Calculated properties

[HSE06] ν-neodymium orthoborate: ε_∞ = 3.30, index of refraction (n) = 1.82, birefringence Δn = 0.124, reflectivity below the band gap = 0.084, electronic polarizability α_e = 6.34 Å³ per formula unit; vs lab value: NdBO3 (Pnma): refractive index = 1.903 (at 589 nm, greatest principal value)
[HSE06] CrZnP2O7 in P-1: ε_∞ = 2.97, index of refraction (n) = 1.72, birefringence Δn = 0.030, reflectivity below the band gap = 0.070, electronic polarizability α_e = 11.6 Å³ per formula unit